Simulation summary

[LDA] Pb2ZrTiO6 [Pmm2]: volume of the conventional unit cell = 131.7 Å³, number of atoms in the cell = 10
[r2SCAN+rVV10] triclinic BaBe₂O₈V₂ [P-1, No. 2]: volume of the conventional unit cell (Z = 1) = 148.2 Å³
[PET-MAD-S 1.6 (machine-learned potential)] ferroelectric sodium nitrite: volume of the conventional unit cell (Z = 2) = 104.0 Å³, volume per atom = 13.00 Å³
[PBEsol] La2YMn4Sn4 [Immm] (remark: not the ground state): volume of the conventional unit cell (22 atoms) = 487.1 Å³, volume per atom = 22.14 Å³
[SevenNet-0 (machine-learned potential)] tetragonal Mn₃Pd₁₂V [P4/mmm, No. 123]: volume of the conventional unit cell (Z = 1) = 243.0 Å³, volume per atom = 15.19 Å³
[PBEsol] tetragonal BaLaN [P4/nmm, No. 129]: volume of the conventional unit cell = 181.3 Å³, number of formula units Z = 2
[r2SCAN] monoclinic CGe₁₁ [Cm, No. 8]: volume of the conventional unit cell (Z = 2) = 499.8 Å³, volume per atom = 20.82 Å³
[WC] tetragonal Ni₂Si₂Zr [I4/mmm, No. 139]: volume of the conventional unit cell = 135.5 Å³, number of formula units Z = 2, volume per atom = 13.55 Å³
[MACE-MPA-0 (machine-learned potential)] orthorhombic bismuth indate [Pna2₁, No. 33]: volume of the conventional unit cell = 291.7 Å³, number of atoms in the cell = 20
[MACE-MPA-0 (machine-learned potential)] Ni6BSi2 [P-62m]: volume of the conventional unit cell = 92.49 Å³, number of atoms in the cell = 9
[rigid-ion Morse (force field)] tetragonal ordered Ca₀.₈Sr₀.₂O [I4/m, No. 87]: volume of the conventional unit cell = 285.2 Å³, number of atoms in the cell = 20
[r2SCAN] cubic Co₄NiTa [F-43m, No. 216]: volume of the conventional unit cell = 285.8 Å³, number of atoms in the cell = 24
[r2SCAN] GeC2N4 [Pn-3m]: volume of the conventional unit cell = 322.4 Å³, number of atoms in the cell = 14
[optPBE-vdW] WNi2Si3 [Pmc21]: volume of the conventional unit cell (12 atoms) = 159.5 Å³
[r2SCAN+SOC] tetragonal AgCaLaMg [P4mm, No. 99]: volume of the conventional unit cell (4 atoms) = 115.1 Å³
[r2SCAN] rhombohedral Au₃CuSn₃ [R-3, No. 148]: volume of the conventional unit cell (hexagonal axes, Z = 6) = 929.3 Å³
[PBE+D3] rock-salt yttrium monosulfide [Fm-3m, No. 225]: volume of the conventional unit cell (Z = 4) = 163.4 Å³
[r2SCAN+rVV10] tetragonal Cu₂O₂Sr [I4₁/amd, No. 141]: volume of the conventional unit cell (20 atoms) = 287.6 Å³, volume per atom = 14.38 Å³
[HISS] CsCl2 [C2/m]: volume of the conventional unit cell (Z = 4) = 515.1 Å³
[r2SCAN+rVV10] monoclinic CdCl₂O₅V₂ [C2/m, No. 12]: volume of the conventional unit cell = 671.6 Å³, number of formula units Z = 4
[PBE+D3(BJ)] monoclinic Br₄CuSc [C2/m, No. 12]: volume of the conventional unit cell = 312.3 Å³, number of atoms in the cell = 12
[r2SCAN+U] triclinic Al₇AsMn₁₂O₄₈Si₁₁Zn [P1, No. 1]: volume of the conventional unit cell (80 atoms) = 797.6 Å³, volume per atom = 9.970 Å³
[PBEsol] tetragonal C₄Ta₄Zr [I4/m, No. 87]: volume of the conventional unit cell (Z = 2) = 223.8 Å³, volume per atom = 12.43 Å³
[SevenNet-0+D3(BJ) (machine-learned potential)] monoclinic AsClSe [P2₁/m, No. 11] (remark: doubtful: it relaxed to a cell whose proportions differ from the given one's by over 8%): volume of the conventional unit cell = 144.1 Å³, number of atoms in the cell = 6
[r2SCAN] orthorhombic HfNi₃Pt₃Ti [Fmmm, No. 69]: volume of the conventional unit cell = 888.0 Å³, number of atoms in the cell = 64
[PET-OMat-S (machine-learned potential)] zinc-blende gallium arsenide [F-43m, No. 216]: volume of the conventional unit cell = 190.6 Å³, number of formula units Z = 4
[PBEsol] tetragonal Mo₂Ru₅Ti₃ [P4/mmm, No. 123]: volume of the conventional unit cell (10 atoms) = 142.4 Å³
[WC] orthorhombic ordered Hf₀.₅Zr₀.₅Ge [Pmmn, No. 59]: volume of the conventional unit cell = 149.6 Å³, number of atoms in the cell = 8
[r2SCAN+rVV10] cubic Ga₁₃In₂Ni₁₂Ti [F-43m, No. 216]: volume of the conventional unit cell = 1514 Å³, number of atoms in the cell = 112
[MACE-MPA-0+D3(BJ) (machine-learned potential)] tetragonal Al₂As₅In₃ [I-4m2, No. 119]: volume of the conventional unit cell = 521.9 Å³, number of formula units Z = 2
[r2SCAN+rVV10] rhombohedral C₃GeSi [R-3m, No. 166]: volume of the conventional unit cell (hexagonal axes) = 308.0 Å³, number of formula units Z = 6
[HSE06] trigonal Ba₄Nb₂O₉ [P321, No. 150]: volume of the conventional unit cell = 774.5 Å³, number of atoms in the cell = 45